DFT results

Calculations on K2LiAlP2 (#72) with r²SCAN yield an optical dielectric constant of 5.31, an ionic contribution to the dielectric constant of 4.35, a refractive index (RI) of 2.30, a linear birefringence of 0.280, a sub-bandgap reflectance of 0.156 and an electronic polarizability of 19.4 Å³ per formula unit.